DFT results

1. CsHf₃Bi₂Sb₃ (P6₃/mmc, No. 194): r2SCAN+rVV10 cell volume 568.4 Å³, number of formula units Z 2
2. face-centered cubic niobium metal: revPBE cell volume 75.65 Å³, number of atoms in the cell 4